Within DFT (PBE), Al$_{4}$SbP$_{3}$ in P-43m, No. 215 is found to have an enthalpy of mixing ΔH$_{mix}$ from the F-43m end members AlSb and AlP of 66.29 meV/atom.

Al4Sb3P in P-43m was studied in LDA (VWN) (remark: doubtful: it includes the strain energy of another functional's geometry), where its enthalpy of mixing ΔH$_{mix}$ from the F-43m end members AlSb and AlP equals 45.68 meV/atom.